Simulation summary

| compound | symmetry | functional | result |
|---|---|---|---|
| diphosphoryl tetrafluoride | C2/c, no. 15 | r²SCAN | volume of the unit cell 542.5 Å³; number of atoms in the cell 36 |
| Sb3AsO6 | R-3m, no. 166 | PBE | conventional cell volume (hexagonal axes) 1177 Å³; number of formula units Z 6 |
| Co4Ga3Ge | R-3m, no. 166 | r²SCAN | volume of the unit cell (hexagonal axes) 281.3 Å³; number of formula units Z 3 |
| KTlI2 | R-3m, no. 166 | LDA | volume of the conventional unit cell (hexagonal axes) 470.2 Å³; number of atoms in the cell 12 |